DFT results

| crystal | symmetry | system | theory | remark | result | observed |
|---|---|---|---|---|---|---|
| Th2CoNiSi4 | Amm2, #38 | - | r2SCAN | - | mean Bader effective charge Q_B of Th 1.75 e; mean Bader effective charge Q_B of Co -0.86 e; mean Bader effective charge Q_B of Ni -0.84 e; mean Bader effective charge Q_B of Si -0.45 e | - |
| NiAl2O4 | Cm, #8 | - | r²SCAN+U shifted to the HSE06 gap | - | static refractive index n(0) 1.79; electronic contribution to the dielectric constant 3.20; optical constant n at 589 nm 1.81; birefringence in the long-wavelength limit 0.012; birefringence Δn at 589 nm 0.013; Abbe value 52 | NiAl2O4 (Fd-3m): refractive index 1.875 (at 589 nm) |
| Ag2In2GeS6 | Cc | - | r2SCAN | - | compression modulus 37 GPa | - |
| NaNiGaF6 | P4_2nm, #102 | - | r²SCAN+U | - | electron band mass 45.00 mₑ | - |
| CsKAs2P | Fmmm, #69 | - | r²SCAN+rVV10 | - | 4p-projected electron count per As site in the occupied bands 3.7; centre of gravity of the occupied As 4p states with respect to the top of the valence band -3.09 eV; 3p-projected electron count per P site in the occupied bands 3.8; centre of gravity of the occupied P 3p states with respect to the top of the valence band -3.19 eV | - |
| Sc6MoBi2 | P-62m, #189 | - | r2SCAN | - | volume-normalized absorption cross section of a small nanosphere in water (400–700 nm) 14 μm²/μm³; volume-normalized absorption cross section of a small nanosphere in water (700–1350 nm) 4.3 μm²/μm³ | - |
| Mg2Al2Te2S3 | P-3m1 | - | r²SCAN+rVV10 | - | mean atomic volume 24.0 Å^3/atom | - |
| F-43m AlAs(111)A on F-43m InP(111)B, fit 3 | - | - | HSE06 | not checked against measurements | valence band step from the substrate to the film -0.19 eV; conduction band step from the substrate to the film 0.40 eV | - |
| K3DyF6 | P-31m, #162 | - | r2SCAN | - | density 2.63 g/cc; E_compound − E_competing phases 103 meV/atom | - |
| LiBaBO3 | C2/m, #12 | - | PBEsol | - | compression modulus 74 GPa | - |
| Be4AlAsSe4 | Cmc2_1, #36 | - | HSE06 | - | mean atomic volume 18.2 Å^3/atom | - |
| CsRb3P2Br10 | Pmm2, #25 | 0.5 GPa | HSE06 | - | a 7.821 Å; b-axis length 7.856 Å; lattice parameter c 9.425 Å; density 3.585 g/cc; ⟨d_NN⟩ 2.756 Å; minimum distance from Rb to its nearest neighbors 3.598 Å | - |
| AgBi2Se3Cl | P2_1/m, #11 | Cl vacancy | DD-RSH-CAM | - | (+/0) CTL above the VBM 1.17 eV; donor ionization energy (+/0) 0.00 eV | - |
| K2MgNpTe4 | P2/m, #10 | - | r²SCAN+rVV10 | - | E_coh 3.52 eV per atom; density 5.16 g/cc; formation energy per atom including spin-orbit coupling -1.189 eV per atom | - |
| La8IrPt3Te4 | R-3m, #166 | - | r²SCAN+rVV10 | - | volume-normalized absorption cross section of a small nanosphere in water (400–700 nm) 8.1 μm²/μm³; volume-normalized absorption cross section of a small nanosphere in water (700–1350 nm) 13 μm²/μm³ | - |
| AlH4 | P-31m | - | r²SCAN+rVV10 | - | average Bader volume of Al 4.3 Å^3; average Bader volume of H 11.3 Å^3 | - |